First-principles data

Calculations on Pt3B2 (Imma) with PET-OMat-S (machine-learned potential) yield a unit cell volume (Z = 4) of 256.3 Å³ and a volume per atom of 12.82 Å³.
With rev-vdW-DF2, we obtain for trigonal SnPbSSe (P3m1, no. 156) a unit-cell volume of 133.5 Å³ and a number of formula units Z of 1.
Calculations on TiTaSe4 (P2/m) with r2SCAN+D4 yield a conventional cell volume of 134.7 Å³ and a number of atoms in the cell of 6.
Calculations on trigonal ZnPtO2 (P3m1, no. 156) with DFT (r2SCAN) yield a conventional cell volume of 991.2 Å³ and a number of formula units Z of 20.
With MS2, we obtain for cubic AgAl (P213, no. 198) a volume of the conventional unit cell of 131.4 Å³ and a number of atoms in the cell of 8.
Calculations on trigonal BiSbBr6 (P312, no. 149) with optB86b-vdW yield a unit cell volume (Z = 1) of 274.7 Å³ and a volume per atom of 34.34 Å³.
With DFT (PBEsol), we obtain for tetragonal Sc4FeCo (P4/mmm, no. 123) a volume of the unit cell (Z = 1) of 109.0 Å³ and a volume per atom of 18.17 Å³.
Calculations on tetragonal V2Sn (I4/mmm, no. 139) with PET-MAD-S 1.6 (machine-learned potential) yield a volume of the unit cell of 94.66 Å³ and a number of atoms in the cell of 6.
With DFT (PBEsol), we obtain for orthorhombic ordered LaSe0.5S1.5 (Imm2, no. 44) a conventional cell volume of 311.4 Å³ and a number of atoms in the cell of 12.
With DFT (r2SCAN), we obtain for tetragonal CsRuHgAs (P4/nmm, no. 129) a conventional cell volume (Z = 2) of 228.6 Å³.
Calculations on rhombohedral LaYB6C6 (R3m, no. 160) with DFT (PBEsol) yield a unit cell volume (hexagonal axes) of 406.2 Å³ and a number of atoms in the cell of 42.
With DFT (r2SCAN), we obtain for tetragonal PdGa8 (I4/mmm, no. 139) a unit cell volume (Z = 2) of 318.6 Å³ and a volume per atom of 17.70 Å³.
Calculations on monoclinic TiSnS4 (P2/m, no. 10) with PBE+D3(BJ) yield a unit cell volume (Z = 1) of 122.6 Å³.
With PET-OMAD-S (machine-learned potential), we obtain for hexagonal Al3Ir (P63/mmc, no. 194) a conventional cell volume of 114.3 Å³ and a number of formula units Z of 2.
With SevenNet-0 (machine-learned potential), we obtain for orthorhombic EuCd2Ag3 (Cmmm, no. 65) a volume of the conventional unit cell (Z = 2) of 280.6 Å³ and a volume per atom of 23.39 Å³.
With PET-OMAD-S (machine-learned potential), we obtain for tetragonal GaAl2Sb2As (I-4m2, no. 119) a volume of the conventional unit cell of 320.9 Å³ and a number of formula units Z of 2.